{"formula": "Cu₂RhSeS₂", "sg": "C2/m", "xc": "r2SCAN", "energy above the convex hull [meV atom⁻¹]": 109, "cohesive energy [eV per atom]": 3.92, "DOS at the Fermi level [per eV per atom]": 0.59, "unrenormalized Sommerfeld coefficient γ_0 [mJ/(mol K²)]": 8.40, "density ρ [g/cm^3]": 5.75}
{"formula": "rock-salt ThSe", "xc": "r²SCAN+rVV10", "energy above the convex hull [meV atom⁻¹]": 7, "cohesive energy [eV per atom]": 6.27, "DOS at the Fermi level [per eV per atom]": 0.71, "unrenormalized Sommerfeld coefficient γ_0 [mJ/(mol K²)]": 3.32, "density ρ [g/cm^3]": 9.95, "heat of formation with spin-orbit effects included [eV per atom]": -1.726, "measured": "density 10.18 g/cm³ (NaCl type, X-ray density, X-ray diffraction)"}
{"formula": "HoPdIn", "sg": "P-62m", "xc": "r2SCAN", "energy above the convex hull [meV atom⁻¹]": 0.0, "DOS at the Fermi level [per eV per atom]": 0.75, "unrenormalized Sommerfeld coefficient γ_0 [mJ/(mol K²)]": 5.31, "density ρ [g/cm^3]": 10.01}
{"formula": "CeRhIn₅", "sg": "P4/mmm", "xc": "r2SCAN", "energy above the convex hull [meV atom⁻¹]": 0.0, "cohesive energy [eV per atom]": 3.63, "DOS at the Fermi level [per eV per atom]": 0.49, "unrenormalized Sommerfeld coefficient γ_0 [mJ/(mol K²)]": 8.05, "density ρ [g/cm^3]": 8.21, "measured": "Sommerfeld coefficient 429.8 mJ/(mol K²) (specific heat)"}
{"formula": "Ti₃Al₂O", "sg": "P4₁32", "xc": "r2SCAN", "energy above the convex hull [meV atom⁻¹]": 0.0, "cohesive energy [eV per atom]": 5.30, "DOS at the Fermi level [per eV per atom]": 0.37, "unrenormalized Sommerfeld coefficient γ_0 [mJ/(mol K²)]": 5.28, "density ρ [g/cm^3]": 4.35}
{"formula": "K2LaPaTe4", "sg": "P2/m", "xc": "r²SCAN+rVV10", "energy above the convex hull [meV atom⁻¹]": 23, "cohesive energy [eV per atom]": 4.30, "DOS at the Fermi level [per eV per atom]": 0.28, "unrenormalized Sommerfeld coefficient γ_0 [mJ/(mol K²)]": 5.20, "density ρ [g/cm^3]": 5.36, "heat of formation with spin-orbit effects included [eV per atom]": -1.419}
{"formula": "Ca₈Rh₄B", "sg": "Fd3̄m", "xc": "r2SCAN", "energy above the convex hull [meV atom⁻¹]": 46, "cohesive energy [eV per atom]": 3.79, "DOS at the Fermi level [per eV per atom]": 0.49, "unrenormalized Sommerfeld coefficient γ_0 [mJ/(mol K²)]": 15.1, "density ρ [g/cm^3]": 3.90}
{"formula": "Ba₃In₂Si₂", "sg": "Immm", "xc": "r2SCAN", "energy above the convex hull [meV atom⁻¹]": 61, "cohesive energy [eV per atom]": 3.42, "DOS at the Fermi level [per eV per atom]": 0.38, "unrenormalized Sommerfeld coefficient γ_0 [mJ/(mol K²)]": 6.37, "density ρ [g/cm^3]": 4.86}